r2SCAN+rVV10 predicts that LiPuH2Cl8 (space group P-1, #2) has an absolute local spin moment on Pu including SOC of 2.95 μ_B.
r²SCAN gives PaCoGeH (space group P-6m2, #187) an absolute local spin moment on Co including SOC of 0.95 μ_B.
r²SCAN predicts that NbWFe4 (space group P-3m1, #164) has an absolute local spin moment on Nb including SOC of 0.27 μ_B and a net spin magnetic moment including spin–orbit interaction of 9.68 μB per formula unit.
r²SCAN gives GdAu3Al7 (space group R-3c, #167) an absolute local spin moment on Gd including SOC of 7.09 μ_B.
r²SCAN gives Ba3LaIr2O9 (space group P6_3/mmc, #194) an absolute local spin moment on Ir including SOC of 0.17 μ_B and a net spin magnetic moment including spin–orbit interaction of 0.88 μB per formula unit.
r²SCAN gives Ag3Pb4F12 (space group Im-3, #204) an absolute local spin moment on Ag including SOC of 0.18 μ_B and a net spin magnetic moment including spin–orbit interaction of 0.98 μB per formula unit.
r2SCAN+U gives KIn2PuI6 (space group R3, #146) an absolute local spin moment on Pu including SOC of 4.76 μ_B and a net spin magnetic moment including spin–orbit interaction of 4.86 μB per formula unit.
r2SCAN+U gives Ca2TiTaO6 (space group P2_1/m, #11) an absolute local spin moment on Ti including SOC of 0.66 μ_B.
r²SCAN gives CuAu2F6 (space group C2/c, #15) an absolute local spin moment on Cu including SOC of 0.76 μ_B.
r²SCAN predicts that Pb2CdOsO6 (space group P2_1/c, #14) has an absolute local spin moment on Os including SOC of 0.92 μ_B and a net spin magnetic moment including spin–orbit interaction of 1.91 μB per formula unit.
r²SCAN predicts that TiVPt14 (space group P4/mmm) has an absolute local spin moment on V including SOC of 1.17 μ_B.
r2SCAN+U gives AmTiSiO5 (space group Cc) an absolute local spin moment on Am including SOC of 5.43 μ_B and an absolute local spin moment on Ti including SOC of 0.51 μ_B.
r²SCAN predicts that MnRh14Pt (space group P4/mmm, #123) has an absolute local spin moment on Mn including SOC of 3.82 μ_B.
r²SCAN predicts that Ba2AgPtO6 (space group I4/m, #87) has an absolute local spin moment on Ag including SOC of 0.33 μ_B, an absolute local spin moment on Pt including SOC of 0.57 μ_B, an absolute local spin moment on O including SOC of 0.23 μ_B and a net spin magnetic moment including spin–orbit interaction of 2.63 μB per formula unit.
r²SCAN predicts that CeHfFe2H6 (space group R-3m, #166) has an absolute local spin moment on Ce including SOC of 0.88 μ_B.
r2SCAN+U predicts that BiMn(BO3)2 (space group P-1, #2) has an absolute local spin moment on Mn including SOC of 3.41 μ_B.
r²SCAN predicts that CeAu2Si2 (space group I4/mmm, #139) has an absolute local spin moment on Ce including SOC of 0.89 μ_B.
r2SCAN+U+rVV10 gives CsBiCo2Cl8 (space group R-3) an absolute local spin moment on Co including SOC of 2.55 μ_B.
r2SCAN+rVV10 predicts that SrGa2PaI8 (space group P2/m, #10) has an absolute local spin moment on Pa including SOC of 0.95 μ_B and a net spin magnetic moment including spin–orbit interaction of 0.94 μB per formula unit.
r2SCAN+rVV10 gives FrRuS2 (space group Immm, #71) an absolute local spin moment on Ru including SOC of 0.74 μ_B.
r²SCAN gives LiPaAsO (space group P4/nmm) an absolute local spin moment on Pa including SOC of 0.60 μ_B and a net spin magnetic moment including spin–orbit interaction of 0.85 μB per formula unit.
r2SCAN+rVV10 gives RbNpBr6 (space group C2/m, #12) an absolute local spin moment on Np including SOC of 2.18 μ_B.
r²SCAN gives Ni2Pt3Ge (space group Cmmm) an absolute local spin moment on Pt including SOC of 0.14 μ_B.
r²SCAN predicts that PaHSe (space group P-6m2, #187) has an absolute local spin moment on Pa including SOC of 0.89 μ_B.